With r2SCAN meta-GGA, we obtain for the B2 CuPd (100) surface (space group Pm-3m) (outermost layer Cu, subsurface Pd) a work function of 4.56 eV.

Calculations on chalcopyrite MgP2Sn with AMSET without the carriers' screening of phonons (r²SCAN's bands fitted to HSE06's, with spin-orbit coupling) yield a share of polar phonons in the pure crystal's scattering of holes at 600 K of 89 %, a ratio of the best axis's peak power factor with holes at 600 K by AMSET to the worst axis's at that doping of 1.0, a peak power factor with holes at 600 K by AMSET along the best axis of 27.5 μW/(cm K²), a conductivity with 10¹⁹ holes per cm³ at 600 K by AMSET of 31 S/cm and a mobility with 10¹⁹ holes per cm³ at 600 K by AMSET of 20 cm²/(V s).

Calculations on monoclinic ordered Hf0.5Zr0.5SSe (space group C2/m) with rev-vdW-DF2 yield an energy of formation of -1.54 eV/atom.

With r²SCAN+rVV10, we obtain for monoclinic C16H14NPS2 (space group Pc) an energy above hull of 213 meV/atom, a cohesive energy of 4.99 eV/atom and a density of 1.43 g/cm³.

Calculations on tetragonal CuGe3La2Pt4 (space group P-4m2) with r2SCAN meta-GGA yield a mean Bader charge (La) of 1.68 e, a mean Bader charge (Pt) of -1.07 e, a mean Bader charge (Cu) of 0.11 e and a mean Bader charge (Ge) of 0.27 e.

With r2SCAN meta-GGA, we obtain for LiGaH (space group R-3m) a lattice constant a of 4.299 Å and a mean distance from the Li site to its 4 nearest neighbours of 2.358 Å.

With HSE06 hybrid DFT, we obtain for tetragonal Cu2LaSbSn (space group P4/nmm) a calculated band gap of 0.00 eV.

Calculations on the Al (110) (Fm-3m)/Ac2O3 (01-11) (P-3m1) interface with r²SCAN+rVV10 (remark: this method failed a lab check: work of separation) yield a work of separation of 1.22 J/m².

With r²SCAN+D3(BJ), we obtain for rhombohedral ordered In0.25Ga0.75Te0.5Se0.5 (space group R3m) ((0001) plane strained biaxially by +1%, remaining dimensions unchanged) a lowest optical phonon at the zone centre (negative if imaginary) of 17.27 cm⁻¹.

With DFT (PBEsol), we obtain for MgCrCl6 (space group R-3) a lowest optical phonon at the zone centre (negative if imaginary) of 107.5 cm⁻¹.

With HSE06 hybrid DFT, we obtain for I-42d MgGeP2(001) on P-4m2 AlInP2(001) [zincblende (100)], fit 2 (remark: not checked against measurements) a valence offset (film less substrate) of 0.02 eV and a conduction offset (film less substrate) of -0.08 eV.

With HSE06+SOC, we obtain for InP0.0625Sb0.9375/Zn0.0625Cd0.5625Mg0.375Te on MgTe(110) (remark: this method failed a lab check: barrier for electrons) an electron barrier from the first layer into the second of 0.840 eV.

With r²SCAN+SOC, we obtain for holes in Ca5MgSe6 (space group C2/m) a highest power factor over relaxation time (300 K) of 5.7 ×10¹⁰ W/(m K² s), a highest power factor over relaxation time (600 K) of 15 ×10¹⁰ W/(m K² s) and a highest power factor over relaxation time (900 K) of 28 ×10¹⁰ W/(m K² s).

With DFT (PBEsol), we obtain for ScTiAl4 (space group F-43m) (remark: without LO-TO splitting) a top optical phonon of 520 cm-1.

With r2SCAN meta-GGA, we obtain for hexagonal ordered Ba0.5Sr0.5Hg2 (space group P6/mmm) a reflectance (450 nm) of 38 %, a reflectance (550 nm) of 48 %, a reflectance (633 nm) of 59 % and a reflectance (650 nm) of 61 %.

Calculations on CsLiInBi (space group R3m) with r2SCAN meta-GGA yield a lowest optical phonon at the zone centre (negative if imaginary) of 46.27 cm⁻¹.

With r2SCAN meta-GGA, we obtain for trigonal AlHf2Mn8Nb (space group P3m1) a sizes of spin moments (with spin-orbit coupling, Hf) of 0.16 μB and a sizes of spin moments (with spin-orbit coupling, Nb) of 0.25 μB.

Calculations on orthorhombic AsBaCaMgP (space group Cmc2_1) (300 K) with r²SCAN+rVV10 yield a frequency below which heat is carried (50%) of 46 cm-1 and a frequency below which heat is carried (90%) of 150 cm-1.

Calculations on the Al (100) (Fm-3m)/GeO2 (100) (P4_2/mnm) interface with r²SCAN+rVV10 (remark: this method failed a lab check: work of separation) yield a work of separation of 3.13 J/m².

With r2SCAN meta-GGA, we obtain for the monoclinic AgCu2La8 (110) surface (space group C2/m) (9.9-Å-thick slab) a mean distance to the nearest neighbour of 2.934 Å, a distance between the film's outermost nuclei of 9.388 Å and a shortest distance between two atoms of 2.806 Å.

With r2SCAN meta-GGA, we obtain for monoclinic CuHgTe3Tl (space group Cm) (in the CuHgInTe3 lattice) a mean distance to the nearest neighbour of 2.649 Å and a mean distance from the Tl site to its 4 nearest neighbours of 2.885 Å.

With r2SCAN meta-GGA, we obtain for Y6GeAs5 (space group C2/m) a mean Bader basin volume (Y) of 15.8 Å³, a mean Bader basin volume (Ge) of 34.4 Å³ and a mean Bader basin volume (As) of 33.7 Å³.

With MACE-MPA-0 (machine-learned potential), we obtain for hexagonal Li5Pd (space group P-62m) an energy of formation of -0.20 eV/atom.

With DFT (PBEsol), we obtain for Cu3Au-type Au3Li a lowest optical phonon at the zone centre (negative if imaginary) of 92.90 cm⁻¹, an electron-phonon coupling constant λ of 0.241 and an electrons' mean free path at 300 K of 21.29 nm.

With r²SCAN+rVV10, we obtain for monoclinic CsP2S7Sc (space group C2) a volume of 25.6 Å³/atom.

Calculations on the monoclinic MnO12V5 (100) surface (space group C2) (outermost layer 3 O, subsurface O, 2 V and 2 O) with r2SCAN meta-GGA yield a moment within spheres of topmost atoms (V) of 0.08 μB and a moment within spheres of topmost atoms (Mn) of 4.00 μB.

With r2SCAN meta-GGA, we obtain for tetragonal Ni5PSn (space group P4/mmm) an electrons per atom (filled shells, P 3p) of 3.9 and a band centre from the Fermi level (filled shells, P 3p) of -5.89 eV.

Calculations on the (001) surface of kyanite-type Al2GeO5 (space group P-1) (ending in 2 O over Al) with r2SCAN meta-GGA yield a filled surface states above valence top of 0.72 eV and a tensile surface stress averaged over directions of 2.0 N/m.

With HSE06 hybrid DFT, we obtain for the (100) surface of Na2PtS2 (space group Cmc21) (5.3 Å film) (remark: doubtful: the k-mesh, or the interpolation on it, may be too coarse) a surface electron affinity of 4.43 eV.

With r²SCAN+rVV10, we obtain for trigonal As2CaSr2 (space group P-3m1) an electron mass (in the ab plane) of 0.47 m_e and an electron mass (along c) of 0.40 m_e.

Calculations on Ba2PdSe (space group Cmcm) with r²SCAN+rVV10 yield a states at the Fermi level per eV per atom of its element (Ba 5d) of 0.089, a states at the Fermi level per eV per atom of its element (Pd 4d) of 0.025 and a states at the Fermi level per eV per atom of its element (Se 4p) of 0.013.

With RPBE, we obtain for the (001) surface of monoclinic Cu2O(SO4) (copper(II) oxysulfate) (space group C2/m) (slab: large) (remark: relaxed again to a c axis 7% longer than its try's) an adsorption energy of H by RPBE of -1.02 eV.